Calculated properties

Within r²SCAN, K3Ca2RuO6 (C2/m) is found to have a distance to the next valence band of its spin of 0.01 eV.
Within r²SCAN, CuSnSbO6 (P42nm) is found to have a distance to the next valence band of its spin of 0.28 eV.
K2TbPuTe4 (P2/m) was studied in r2SCAN+rVV10, where its distance to the next valence band of its spin equals 0.10 eV.
CsBe2MoF8 (R-3) was studied in r2SCAN+U, where its distance to the next valence band of its spin equals 0.14 eV and its distance to the valence top of the other spin equals 2.01 eV.
Within r2SCAN+U, Rb2TlFeO4 (I-4) is found to have a distance to the next valence band of its spin of 0.26 eV.
Bi5FeTi3O15 (P21) was studied in r2SCAN+U, where its distance to the next valence band of its spin equals 0.00 eV.
Ba2MnTiO6 (R-3m) was studied in r2SCAN+U, where its distance to the next valence band of its spin equals 0.08 eV.
Within r2SCAN+rVV10, AgSe2O5 (C2/c) is found to have a distance to the next valence band of its spin of 0.03 eV.
Within r²SCAN, Li2CuPdO4 (P2/m) is found to have a distance to the next valence band of its spin of 0.06 eV.